Computed values

r²SCAN gives Ag7SbSe6 [No. 146] an E_hull of 57 meV atom⁻¹, a cohesive energy of 2.80 eV atom⁻¹, a total density of states (TDOS) at EF of 0.07 per eV per atom, a Sommerfeld parameter γ from the bare DOS at EF of 2.2 mJ/(mol K²), a density of 7.10 g/cc and a formation energy per atom including spin-orbit coupling of -0.097 eV atom⁻¹.
r²SCAN predicts that MoZnAl2 [No. 139] has an E_hull of 0.0 meV atom⁻¹, a cohesive energy of 3.87 eV atom⁻¹, a total density of states (TDOS) at EF of 0.07 per eV per atom, a Sommerfeld parameter γ from the bare DOS at EF of 0.64 mJ/(mol K²) and a density of 6.11 g/cc.